{"compound": "HgCdZn", "space_group": "Fmmm", "method": "r2SCAN+rVV10", "volume of the unit cell [Å³]": 473.3, "number of formula units Z": 8}